First-principles data

| Compound | Space group | Theory | Remark | Result |
|---|---|---|---|---|
| beta-HgS | F-43m | PBE+D3 | - | cell volume 207.9 Å³; number of atoms in the cell 8; volume per atom 25.99 Å³ |
| Mn4Nb2O9 | P-3c1 | r2SCAN+U | - | cell volume (30 atoms) 351.0 Å³ |
| LiMnFeO4 | Imma | r2SCAN+U | - | unit cell volume 283.4 Å³; number of formula units Z 4 |
| HgBr3 | C2 | HSE | doubtful: it relaxed to a cell whose proportions differ from the given one's by over 8% | cell volume V (16 atoms) 679.6 Å³ |
| CsZr8Se9 | P-6m2 | r²SCAN | - | unit cell volume 388.8 Å³; number of formula units Z 1; volume per atom 21.60 Å³ |
| PdTeO3 | C2/m | r2SCAN+rVV10 | - | volume of the unit cell 303.4 Å³; number of atoms in the cell 20 |
| HfFe2 | Fd-3m | r²SCAN | - | unit cell volume 347.4 Å³; number of atoms in the cell 24 |
| WMoRuO9 | P4mm | PET-OMat-S (machine-learned potential) | - | cell volume V (Z = 1) 165.9 Å³ |
| TiS2 | P42/mnm | r²SCAN | - | cell volume V 117.8 Å³; number of formula units Z 2 |
| AgCuRhTiO4 | P21/c | r2SCAN+U | - | unit cell volume (Z = 8) 767.4 Å³ |
| ordered CdS0.5Se0.5 | Cm | PET-OMat-S (machine-learned potential) | - | conventional cell volume (16 atoms) 447.9 Å³; volume per atom 27.99 Å³ |
| theta-Al2O3 | C2/m | HSE | - | unit cell volume 186.8 Å³; number of atoms in the cell 20 |
| InSe | P-1 | PBEsol+D3(BJ) | doubtful: it relaxed to a cell whose proportions differ from the given one's by over 8% | unit cell volume (4 atoms) 97.18 Å³ |
| InAu2Sb3 | P3m1 | GGA-PBE | doubtful | cell volume 191.1 Å³; number of atoms in the cell 6 |
| CaF2-type FeSi2 | - | vdW-DF-cx | - | unit-cell volume (12 atoms) 155.8 Å³; volume per atom 12.98 Å³ |
| Sr4As2O | I4/mmm | GGA-PBEsol | - | cell volume V (Z = 2) 376.0 Å³ |
| IrGe | Pnma | r²SCAN | - | cell volume (8 atoms) 125.0 Å³ |
| Sn5(AsO4)3F | P63/m | r²SCAN | - | unit cell volume (Z = 2) 663.6 Å³ |
| CeBiHf6Si8O32 | Cm | r²SCAN | - | conventional cell volume (Z = 2) 1075 Å³ |
| Ni3TeO6 | P-31c | r2SCAN+U | - | cell volume 218.4 Å³; number of atoms in the cell 20 |
| MnSiB | Pmn21 | GGA-PBE | - | unit cell volume (6 atoms) 62.88 Å³ |
| trirutile CoTa2O6 | - | GGA-PBE | - | unit cell volume 210.4 Å³; number of atoms in the cell 18 |
| V3Ni2 | I4/mmm | MEAM (force field) | - | volume of the conventional unit cell 126.2 Å³; number of formula units Z 2 |
| Rb2NiS2 | Immm | GGA-PBE | - | cell volume V (Z = 2) 255.6 Å³ |
| Zn2In2S5 | R3m | HSE | - | cell volume (hexagonal axes, 27 atoms) 601.6 Å³ |
| TaTiW8 | P-1 | HSE | - | unit-cell volume 159.5 Å³; number of atoms in the cell 10 |
| ZrTi2S2Se4 | P3m1 | HSE06+D3(BJ) | - | cell volume V 185.8 Å³; number of atoms in the cell 9; volume per atom 20.65 Å³ |
| Cr23C6-type Fe23B6 | Fm-3m | r²SCAN | - | unit cell volume (Z = 4) 1213 Å³ |
| Sc2CoBe2 | Immm | r²SCAN | - | volume of the conventional unit cell (10 atoms) 141.2 Å³ |
| CdSnS2 | P4mm | r2SCAN+rVV10 | - | volume of the conventional unit cell (4 atoms) 97.84 Å³; volume per atom 24.46 Å³ |
| AuAg5Zn6 | C2/m | PET-MAD-S 1.6 (machine-learned potential) | doubtful | cell volume (Z = 2) 373.6 Å³ |
| Li | Im-3m | r²SCAN | - | unit cell volume 42.29 Å³; number of atoms in the cell 2 |